First-principles data

formula  space group  case  method  result  expt.
CuCoPtS4  Imma  -  r2SCAN  isochoric heat capacity (50 K) 24.5 J/(mol K); isochoric heat capacity (100 K) 70.7 J/(mol K); isochoric heat capacity (200 K) 129.5 J/(mol K); isochoric heat capacity (298 K) 151.9 J/(mol K); isochoric heat capacity (600 K) 168.7 J/(mol K); isochoric heat capacity (1000 K) 172.2 J/(mol K)  -
Eu₅Re₂O₁₂  C2/m  -  r2SCAN  energy above hull 0.0 meV/atom; cohesive energy 5.93 eV/atom; states at Fermi level 0.70 per eV per atom; unenhanced Sommerfeld coefficient 31.2 mJ/(mol K²); density 8.14 g/cm³; formation energy with spin-orbit coupling -2.774 eV/atom  -
ZrRh₄Ir  P4/mmm  -  a learned potential, quasi-harmonic to first order, at constant pressure, without any electrons' part, on a structure that the potential relaxed and DFT didn't  heat capacity at constant pressure at 300 K by a learned potential 143.4 J/(mol K)  -
Hf₅Te₈  C2/m  -  r²SCAN+rVV10  energy above hull 0.0 meV/atom; cohesive energy 5.05 eV/atom; states at Fermi level 0.40 per eV per atom; unenhanced Sommerfeld coefficient 12.2 mJ/(mol K²); density 8.64 g/cm³; formation energy with spin-orbit coupling -0.927 eV/atom  -
Ga₂SbP  P4̄m2  -  first-order quasi-harmonic phonons in HSE06 (with r²SCAN's k-mesh correction)  Reuss bulk modulus at 300 K by HSE06 65.3 GPa; mean linear thermal expansion at 300 K by HSE06 6.1 10⁻⁶/K; mean Grüneisen parameter at 300 K by HSE06 0.78; heat capacity at constant pressure at 300 K by HSE06 92.0 J/(mol K); thermal pressure coefficient at 300 K by HSE06 1.21 MPa/K; volume at 300 K with vibrations by HSE06 24.59 Å³ per atom  -
Nowotny–Juza LiZnAs  -  -  a learned potential, quasi-harmonic to first order, at constant pressure, without any electrons' part, on a structure that the potential relaxed and DFT didn't  heat capacity at constant pressure at 300 K by a learned potential 69.0 J/(mol K)  -
Cr4GeC2As  P-6m2  (11-20) surface, 7.3 Å film  PBEsol+DMFT  electronic heat capacity coefficient γ 41.328 mJ/(mol K²)  -
elpasolite Cs₂KAlF₆  -  -  r2SCAN  lowest optical phonon at the zone centre (negative if imaginary) 73.40 cm⁻¹; mean linear thermal expansion coefficient at 300 K 25.15 10⁻⁶/K; mean Grüneisen parameter at 300 K 1.588; heat capacity at constant pressure at 300 K 223.6 J/(mol K); entropy at 298.15 K 296.4 J/(mol K)  -
double perovskite Ba₂HoRuO₆  -  -  r2SCAN  isochoric heat capacity (50 K) 49 J/(mol K); isochoric heat capacity (100 K) 108 J/(mol K); isochoric heat capacity (200 K) 174 J/(mol K); isochoric heat capacity (298 K) 206 J/(mol K); isochoric heat capacity (600 K) 236 J/(mol K); isochoric heat capacity (1000 K) 244 J/(mol K)  -
SrNiF₆  R3̄  -  r²SCAN, harmonic  ratio of the lowest phonon gap's upper edge to its lower (1 if there is no gap) by r2SCAN 1.08; zero-point energy by r2SCAN 58.5 meV per atom; vibrational entropy at 298 K by r2SCAN 183.2 J/(mol K)  -
TiNiCo₅  P4/mmm  on the lattice of TiNiPt5  PBEsol+DMFT  electronic heat capacity coefficient γ 403.48 mJ/(mol K²)  -
Mo  Fd-3m  -  PBEsol+DMFT  electronic heat capacity coefficient γ 4.813 mJ/(mol K²)  Mo (Im-3m): Sommerfeld coefficient = 1.83 mJ/(mol K²)
LaSc₂NbS₆  Cmcm  -  PET-MAD, harmonic, at constant volume, on a structure that the potential relaxed and DFT didn't  harmonic heat capacity at 298 K by a learned potential 224 J/(mol K)  -
tau1-Fe₃Al₃Si₂  -  -  r2SCAN  energy above hull 95 meV/atom; cohesive energy 4.45 eV/atom; states at Fermi level 0.33 per eV per atom; unenhanced Sommerfeld coefficient 6.16 mJ/(mol K²); density 5.07 g/cm³  -
CaFeRuSiP  Imm2  -  PBEsol+DMFT  electronic heat capacity coefficient γ 11.855 mJ/(mol K²)  -
ZrNbO₃N  P2₁  -  a learned potential, quasi-harmonic to first order, at constant pressure, on a structure that the potential relaxed and DFT didn't  heat capacity at constant pressure at 300 K by a learned potential 109.2 J/(mol K)  -